Q: What does r²SCAN+rVV10 give for amorphous Ge41As25Se34 (remark: a learned potential made the glass)?
A: The vibrational entropy at 300 K is 4.61 k_B per atom and the zero-point energy is 28.0 meV/atom.

Task: estimate the r²SCAN result for C2CuK2O6 [Fdd2, orthorhombic].
Answer: phonon entropy Sph(50 K) 26 J/(mol K), phonon entropy Sph(100 K) 80 J/(mol K), phonon entropy Sph(200 K) 172 J/(mol K), phonon entropy Sph(298 K) 239 J/(mol K), phonon entropy Sph(600 K) 385 J/(mol K) and phonon entropy Sph(1000 K) 510 J/(mol K)

Task: estimate the r²SCAN result for Ge2PdRuY [I-4m2, tetragonal].
Answer: formation energy relative to the convex hull 23 meV/atom, cohesive energy Ec 5.20 eV per atom, DOS at the Fermi level 0.48 per eV per atom, unenhanced Sommerfeld coefficient γ 5.60 mJ/(mol K²) and density 8.30 g/cm^3

Task: estimate the r²SCAN result for Tl3Yb8 [P-1, triclinic].
Answer: formation energy relative to the convex hull 20 meV/atom, cohesive energy Ec 2.38 eV per atom, DOS at the Fermi level 0.86 per eV per atom, unenhanced Sommerfeld coefficient γ 22.3 mJ/(mol K²), density 9.90 g/cm^3 and heat of formation with spin-orbit effects included -0.367 eV per atom

Task: estimate the r²SCAN result for AsHf9W4 [P63/mmc, hexagonal].
Answer: formation energy relative to the convex hull 0.0 meV/atom, cohesive energy Ec 6.85 eV per atom, DOS at the Fermi level 0.55 per eV per atom, unenhanced Sommerfeld coefficient γ 18.2 mJ/(mol K²), density 14.17 g/cm^3 and heat of formation with spin-orbit effects included -0.277 eV per atom

Q: What does r²SCAN give for HfPd2Ti2 [I4/mmm, tetragonal]?
A: The formation energy relative to the convex hull is 36 meV/atom, the cohesive energy Ec is 5.30 eV per atom, the DOS at the Fermi level is 0.63 per eV per atom, the unenhanced Sommerfeld coefficient γ is 7.40 mJ/(mol K²), the density is 9.71 g/cm^3 and the heat of formation with spin-orbit effects included is -0.508 eV per atom.

Q: What does PBEsol+DMFT give for a (0001) film of Rh2Co (about 13 Å thick ({111} on the underlying cubic axes), with Ru for the outermost Rh)?
A: The electronic specific-heat coefficient γ is 24.378 mJ/(mol K²).

Q: What does r²SCAN give for CaO6RhRu [P-31c, trigonal]?
A: The constant-volume heat capacity (Cv, 50 K) is 25.2 J/(mol K), the constant-volume heat capacity (Cv, 100 K) is 68.4 J/(mol K), the constant-volume heat capacity (Cv, 200 K) is 135.9 J/(mol K), the constant-volume heat capacity (Cv, 298 K) is 172.8 J/(mol K), the constant-volume heat capacity (Cv, 600 K) is 208.8 J/(mol K) and the constant-volume heat capacity (Cv, 1000 K) is 218.7 J/(mol K).

Task: estimate the r²SCAN result for ClCs6Hg2 [P21/c, monoclinic].
Answer: formation energy relative to the convex hull 42 meV/atom, cohesive energy Ec 1.27 eV per atom, DOS at the Fermi level 0.32 per eV per atom, unenhanced Sommerfeld coefficient γ 6.75 mJ/(mol K²) and density 3.43 g/cm^3

Task: estimate the r²SCAN result for crystalline CoAl.
Answer: volume change on formation from the elements -15.1 %, formation energy -104.4 kJ/mol, ΔE vs. competing phases -48 kJ/mol, elastic modulus (E) 284 GPa, K 195 GPa and modulus of rigidity (G) 113 GPa

Task: estimate the r²SCAN result for ordered Mg1.5Zn2.5Ga3 [Pmmn, orthorhombic].
Answer: formation energy relative to the convex hull 53 meV/atom, cohesive energy Ec 2.16 eV per atom, DOS at the Fermi level 0.28 per eV per atom, unenhanced Sommerfeld coefficient γ 4.69 mJ/(mol K²) and density 5.70 g/cm^3

Q: What does r²SCAN+rVV10 give for As2La6SbSe3 [C2/m, monoclinic]?
A: The formation energy relative to the convex hull is 13 meV/atom, the cohesive energy Ec is 5.56 eV per atom, the DOS at the Fermi level is 0.40 per eV per atom, the unenhanced Sommerfeld coefficient γ is 11.3 mJ/(mol K²), the density is 6.26 g/cm^3 and the heat of formation with spin-orbit effects included is -2.032 eV per atom.

Q: What does r²SCAN give for GaInLaY [P4mm, tetragonal]?
A: The formation energy relative to the convex hull is 80 meV/atom, the cohesive energy Ec is 3.95 eV per atom, the DOS at the Fermi level is 0.59 per eV per atom, the unenhanced Sommerfeld coefficient γ is 5.56 mJ/(mol K²) and the density is 6.42 g/cm^3.

Q: What does r²SCAN give for AlRu4Sc5 [P4/mmm, tetragonal]?
A: The formation energy relative to the convex hull is 21 meV/atom, the cohesive energy Ec is 5.49 eV per atom, the DOS at the Fermi level is 0.54 per eV per atom, the unenhanced Sommerfeld coefficient γ is 12.8 mJ/(mol K²) and the density is 6.43 g/cm^3.

Q: What does r²SCAN give for AsLa2Te [P4/mmm, tetragonal]?
A: The entropy S at T = 298.15 K is 169.68 J/(mol K).

Task: estimate the PBEsol result for B2 MgRh.
Answer: orientation-averaged linear thermal expansion coefficient αL(300 K) 11.95 ×10⁻⁶ K⁻¹, macroscopic Grüneisen parameter at 300 K 1.772, Cp at 300 K 47.18 J/(mol K) and entropy S at T = 298.15 K 59.78 J/(mol K)

Task: estimate the r²SCAN result for monoclinic InNbO4.
Answer: min. optical phonon freq. at Γ (imag. as negative) 119.0 cm^-1, orientation-averaged linear thermal expansion coefficient αL(300 K) 4.167 ×10⁻⁶ K⁻¹, macroscopic Grüneisen parameter at 300 K 0.874, Cp at 300 K 113.94 J/(mol K) and entropy S at T = 298.15 K 111.30 J/(mol K)

Task: estimate the r²SCAN, quasi-harmonic to first order, at constant pressure, with the electrons' part, if any result for BaLa4Si3O13 [P63].
Answer: r2SCAN-calculated heat capacity Cp at 300 K 393 J/(mol K)

Task: estimate the r²SCAN+rVV10 result for GeMn2Se4 [I-42m, tetragonal].
Answer: constant-volume heat capacity (Cv, 50 K) 63.0 J/(mol K), constant-volume heat capacity (Cv, 100 K) 114.8 J/(mol K), constant-volume heat capacity (Cv, 200 K) 154.0 J/(mol K), constant-volume heat capacity (Cv, 298 K) 164.5 J/(mol K), constant-volume heat capacity (Cv, 600 K) 172.2 J/(mol K) and constant-volume heat capacity (Cv, 1000 K) 173.6 J/(mol K)

Task: estimate the PBEsol+DMFT result for PtRhScSn [I-4m2, tetragonal] (+4.5% (110) biaxial strain).
Answer: electronic specific-heat coefficient γ 4.568 mJ/(mol K²)

Q: What does r²SCAN give for LaScNi10 [Pmmm]?
A: The formation energy relative to the convex hull is 13 meV/atom, the cohesive energy Ec is 4.78 eV per atom, the DOS at the Fermi level is 0.72 per eV per atom, the unenhanced Sommerfeld coefficient γ is 20.4 mJ/(mol K²) and the density is 8.05 g/cm^3.

Task: estimate the r²SCAN result for InPd8Te2 [C2/m, monoclinic].
Answer: formation energy relative to the convex hull 10 meV/atom, cohesive energy Ec 3.98 eV per atom, DOS at the Fermi level 0.37 per eV per atom, unenhanced Sommerfeld coefficient γ 9.7 mJ/(mol K²), density 10.75 g/cm^3 and heat of formation with spin-orbit effects included -0.362 eV per atom

Q: What does r²SCAN give for TiPd5Ge [P4/mmm]?
A: The formation energy relative to the convex hull is 0.0 meV/atom, the cohesive energy Ec is 4.76 eV per atom, the DOS at the Fermi level is 0.30 per eV per atom, the unenhanced Sommerfeld coefficient γ is 4.97 mJ/(mol K²) and the density is 10.05 g/cm^3.

Q: What does PBEsol+DMFT give for GeTiZn2 [C2/m, monoclinic]?
A: The electronic specific-heat coefficient γ is 3.460 mJ/(mol K²).